Calculations on tetragonal CdMnGa4Se8 (P-4) with Boltzmann equation in r2SCAN+rVV10 (remark: without scattering by spins) yield a ratio of largest to smallest principal lattice thermal conductivity at 300 K from the phonon Boltzmann equation at the r²SCAN level of 1.25, a κ_lat along the lowest-conductivity axis (T = 300 K, BTE, r²SCAN) of 4.42 W m-1 K-1 and an average κ_lat (r2SCAN+vdW, 300 K) of 4.79 W m-1 K-1. With Boltzmann equation in r2SCAN, we obtain for cubic ordered InSb0.125As0.875 (F-43m) (remark: without scattering by electrons) a ratio of largest to smallest principal lattice thermal conductivity at 300 K from the phonon Boltzmann equation at the r²SCAN level of 1.00, a κ_lat along the lowest-conductivity axis (T = 300 K, BTE, r²SCAN) of 16.50 W m-1 K-1 and a BTE-calculated mean phonon thermal conductivity κph at 300 K using the r²SCAN functional of 16.50 W m-1 K-1.